DFT results

At the r2SCAN level, orthorhombic Y₂Fe₂In (Cmmm, orthorhombic) shows a unit-cell volume (Z = 2) of 216.1 Å³.

According to MACE-MPA-0 (machine-learned potential), scheelite-type scandium vanadate (I4₁/a, tetragonal) has a volume of the conventional unit cell (Z = 4) of 261.1 Å³.

According to PBE, monoclinic InGa₂Al₃P₆ (Cm, monoclinic) has a cell volume V (Z = 2) of 520.3 Å³.

According to r2SCAN+rVV10, rhombohedral CuNb₃F₁₈ (R-3, rhombohedral) has a volume of the unit cell (hexagonal axes, 132 atoms) of 1700 Å³.

At the MACE-MPA-0 (machine-learned potential) level, tetragonal CoCdAs (P4/nmm, tetragonal) shows a cell volume (Z = 2) of 101.8 Å³.

At the HSE06 level, tetragonal strontium gallium tantalate (I4/m, tetragonal) shows a unit cell volume of 244.8 Å³, a number of formula units Z of 2 and a volume per atom of 12.24 Å³.

At the PBEsol level, orthorhombic SnSrHfTiO₆ (Pmm2, orthorhombic) shows a unit cell volume (10 atoms) of 132.0 Å³.

At the HSE06 level, monoclinic Na₂ZnSiSe₂S₂ (C2, monoclinic) (remark: doubtful: it relaxed to a cell whose proportions differ from the given one's by over 8%) shows a volume of the conventional unit cell of 385.3 Å³ and a number of formula units Z of 2.

At the PBEsol level, tetragonal MgCuZn₂Se₄ (I-42m, tetragonal) shows a conventional cell volume of 362.7 Å³ and a number of atoms in the cell of 16.

According to PBEsol, tetragonal PrScSi (I4/mmm, tetragonal) has a unit cell volume (12 atoms) of 275.7 Å³.

At the r2SCAN level, monoclinic VS₄I (C2/c, monoclinic) shows a volume of the conventional unit cell (48 atoms) of 1430 Å³.

At the MACE-MPA-0 (machine-learned potential) level, orthorhombic Ga₃PAs₂ (Imm2, orthorhombic) shows a unit cell volume (12 atoms) of 271.6 Å³.